Calculated properties

Compound & Space group & System & Functional & Remark & Result \\
\hline
ZnSiP$_2$ & P-4m2, #115 & neutral zinc monovacancy (V$_{Zn}$) & r²SCAN & unsure & change of the net moment by a vacancy 0.00 μB \\
Gd2Co7-type Ni$_7$Y$_2$ & - & - & r²SCAN & - & resistivity times mean free path along worst axis 22.8 ×10⁻¹⁶ Ω m²; spin polarisation of current 15 % \\
MgBeSi2 & P42/nmc & (110) surface & r²SCAN & - & surface ionization energy 4.01 eV \\
B3Sb2P & Cmc21 & - & PET-OMat-S+D3(BJ) (machine-learned potential) & - & volume 15.4 Å³ per atom \\
zinc-blende InN & - & T = 300 K & r²SCAN & - & cubic forces at classical thermal displacements percent of harmonic 17; four phonon percent of heat carrying phonons scattering 9; tunnelling percent of conductivity 1 \\
magnesium tin telluride (Mg$_3$SnTe$_4$) & I-42m, #121 & - & r²SCAN & - & lowest optical phonon at the zone centre (negative if imaginary) 37.15 cm⁻¹ \\
AgRbSiF$_6$ & P312, #149 & neutral rubidium self-interstitial (Rb$_{i}$), supercell of 27 atoms & vdW-DF-C09 & - & calculated widest gap near the Fermi level 2.583 eV; calculated gap between filled and empty levels 0.000 eV \\
Mn-In-Al compound Mn$_3$InAl$_5$ & Amm2, #38 & - & r²SCAN & - & magnetic moment 0.15 μB per atom \\